| Formula | Symmetry | Method | Result |
|---|---|---|---|
| Co3Cu | I4/mmm | DFT-r2SCAN | cell volume 88.25 Å³; number of formula units Z 2 |
| Nd$_{2}$Mn$_{3}$FeSi$_{4}$ | No. 115 | DFT-PBE | unit cell volume (Z = 1) 163.2 Å³; volume per atom 16.32 Å³ |